FeLi<sub>2</sub>O<sub>14</sub>P<sub>4</sub>V (No. 1)
functional: r2SCAN+U
volume of the conventional unit cell (22 atoms): 258.9 Å³
volume per atom: 11.77 Å³

Cu2Te (P21/c)
functional: rVV10
volume of the conventional unit cell (Z = 4): 225.9 Å³

AgAsGa<sub>2</sub>Te<sub>2</sub> (No. 119)
functional: PET-MAD-S 1.6 (machine-learned potential)
volume of the conventional unit cell: 335.7 Å³
number of atoms in the cell: 12

AlAs<sub>4</sub>Gd<sub>3</sub>K<sub>3</sub> (No. 186)
functional: PBE+U
volume of the conventional unit cell (22 atoms): 633.2 Å³
volume per atom: 28.78 Å³

Al4NP3 (Amm2)
functional: MACE-MPA-0 (machine-learned potential)
unit cell volume: 284.7 Å³
number of atoms in the cell: 16

BiIn<sub>6</sub>SbTe<sub>4</sub> (No. 12)
functional: OFR2
unit cell volume: 693.5 Å³
number of atoms in the cell: 24
volume per atom: 28.90 Å³

Ba2Sr3As4 (P21/c)
functional: r2SCAN+rVV10
unit-cell volume (18 atoms): 562.5 Å³

Mg2CdHg3Te6 (C2)
functional: DFT (r2SCAN)
unit-cell volume (24 atoms): 836.9 Å³